crystal; symmetry; case; theory; remark; formation energy from the elements [eV per atom]
orthorhombic CaSnO2; Pmmn, No. 59; -; rev-vdW-DF2; -; -2.23
BaCu2GeS4; I222; -; r2SCAN; -; -0.93
orthorhombic Mg2RhIn2; Ibam, No. 72; -; r2SCAN; -; -0.28
Cr6CN3; R3; -; r2SCAN; -; -0.33
Mg3Pt3In; R-3m; -; r2SCAN; -; -0.73
orthorhombic SnOF2; Pca2_1, No. 29; -; r2SCAN+rVV10; -; -2.31
rhombohedral KSn2(PO4)3; R-3c, No. 167; -; r2SCAN; -; -2.29
triclinic KLiI2Br6; P1, No. 1; -; r2SCAN+rVV10; -; -0.72
cubic Ba2YFeO6; Fm-3m, No. 225; -; r2SCAN+U; -; -2.71
monoclinic VTiSiGe3; C2, No. 5; -; HSE06; doubtful: it includes the strain energy of another functional's geometry; -0.34
Tl3SbS3; Cm; -; LDA; -; -0.06
orthorhombic Ni2PdPt; Cmmm, No. 65; -; r2SCAN; -; -0.06
Zr3Mo4; I4/mmm; -; r2SCAN; -; -0.02
tetragonal Ca2MnNi3As4; P-4m2, No. 115; -; r2SCAN; -; -0.74
orthorhombic ErFe4Si2; Pnnm, No. 58; NM calculation; r2SCAN; -; -0.12
hexagonal LuPtSn; P-62m, No. 189; -; r2SCAN; -; -1.13
tetragonal SrCuAlSi2; I-4m2, No. 119; -; r2SCAN; -; -0.36
Na3CuBr4; I-42m; -; r2SCAN+rVV10; -; -1.31
Mg3Pd2Ga4; C2/m; -; r2SCAN; -; -0.45
trigonal ScGaSb2; P3m1, No. 156; -; r2SCAN+rVV10; -; -0.43
triclinic C12H13O9Rb; P-1, No. 2; -; r2SCAN+rVV10; -; -0.68
Ga5N3Se3; Pmm2; -; BEEF-vdW; -; -0.32
monoclinic SrPd3Bi2; C2/m, No. 12; -; r2SCAN; -; -0.55
hexagonal Ba3AsP2; P-62m, No. 189; -; r2SCAN+rVV10; -; -1.25
tetragonal SrNiAsH; P4/nmm, No. 129; -; r2SCAN; -; -0.74
orthorhombic TaCoP2; Pnma, No. 62; -; r2SCAN; -; -0.72
rhombohedral BaPbF6; R-3m, No. 166; -; r2SCAN; -; -2.95
cubic Ti6IrPd; Pm-3, No. 200; -; PBEsol; -; -0.48
rhombohedral Tl2SrHgBr6; R3, No. 146; -; r2SCAN+rVV10; -; -1.21
orthorhombic BaSrOTe; Pma2, No. 28; 2/2 superlattice; PBEsol; -; -2.26
HfZr3O8; R-3m; -; HSE06; doubtful: it includes the strain energy of another functional's geometry; -3.62
cubic MgZrF6; Fm-3m, No. 225; -; PET-MAD-S 1.6+D3(BJ) (machine-learned potential); -; -3.99